Q: What does HSE06+D3 give for ordered CuHgSeI$_{0.5}$Br$_{0.5}$ [P2$_1$, No. 4]?
A: The calculated band gap is 1.8 eV.

Q: What does r2SCAN give for CsHoCdTe3 [Cmcm] (remark: 4f levels left out)?
A: The calculated band gap is 1.9 eV.

Task: estimate the r²SCAN+rVV10 result for calcium hydride chloride [P6$_3$/mmc, No. 194].
Answer: calculated band gap 4.1 eV

Task: estimate the HSE06@PBE result for ordered Cd$_{0.5}$Zn$_{0.5}$S [P-4m2, No. 115] (-1.5% uniaxial deformation along [100]).
Answer: calculated band gap 2.3 eV